Simulation summary

r²SCAN gives Ca2RhAu (space group P4/mmm) a formation energy per atom of -0.6 eV/atom.
HSE06 gives Fe$_2$(OH)$_3$Cl (space group C2/m) an optical dielectric constant of 2.99, a refractive index n of 1.73, an optical birefringence of 0.037, a reflectance in the transparent region below the gap of 0.071 and an electronic part of the polarisability (α$_{el}$) of 9.79 Å³ per formula unit.
HSE06 predicts that Ba$_2$FeInO$_5$ (space group Cmc2$_1$) has a maximum absolute local magnetic moment on Fe (atomic-sphere integration) of 3.71 μ_B and a maximum absolute local magnetic moment on O (atomic-sphere integration) of 0.24 μ_B.
HSE06 predicts that Si at the Al position adjacent to Ti at the Al position (SiAl–TiAl) in sapphire (Al$_2$O$_3$) has a total magnetic moment in charge state +2 of 0 μ_B, a total magnetic moment in charge state +1 of 1 μ_B, a total magnetic moment in charge state 0 of 2 μ_B, a total magnetic moment in charge state -1 of 1 μ_B, a total magnetic moment in charge state -2 of 2 μ_B and a total magnetic moment in charge state -4 of 2 μ_B.
PBEsol gives Ba$_2$CuIn (space group Fm$\bar{3}$m) a minimum optical phonon frequency ω$_{min}$ at the Γ point (imaginary modes negative) of 42.21 1/cm.
r2SCAN+rVV10 gives K$_2$PdBr$_2$Cl$_2$ (space group Cmmm) a size of the Br NMR quadrupolar coupling C$_Q$ of 280 MHz, a frequency of the uppermost Br NQR line of 140 MHz, a principal component of the electric field gradient at the chlorine site of 16.9 ×10²¹ V/m², a η$_Q$(Cl) of 0.15, a size of the Cl NMR quadrupolar coupling C$_Q$ of 33.5 MHz and a frequency of the uppermost Cl NQR line of 16.8 MHz.
SevenNet-0 (machine-learned potential) predicts that TlGeSbI6 (space group P312) has a formation energy per atom of -0.6 eV/atom.
r2SCAN+rVV10 gives Zr$_2$InN(0001)/ZnSe$_2$(110) a closest atomic contact across the interface of 2.63 Å and an interface dipole potential step ΔV of 0.15 eV.
r²SCAN predicts that Al$_2$RuO$_6$ (space group P321) has a net magnetic moment μ of 0.2 Bohr magnetons per atom.
PBEsol predicts that the (110) surface of CrTi$_2$Te$_4$ (space group C2/m) (d$_{slab}$ = 10.8 Å) has a net magnetic moment μ of 0.5 Bohr magnetons per atom.
r²SCAN predicts that K2HgO2 (space group I4/mmm) (at 300 K) has a κ$_L$,a of 3.0 W/(m K), a lattice thermal conductivity along [010] of 3.0 W/(m K) and a c-axis phonon thermal conductivity k$_{ph}$ of 4.3 W/(m K).
r2SCAN+rVV10 gives C$_{13}$H$_9$ClN$_2$O$_4$ (space group P$\bar{1}$) an average QTAIM atomic volume of C of 9.1 Å3, an average QTAIM atomic volume of H of 5.0 Å3, an average QTAIM atomic volume of O of 16.5 Å3, an average QTAIM atomic volume of N of 13.3 Å3 and an average QTAIM atomic volume of Cl of 28.3 Å3.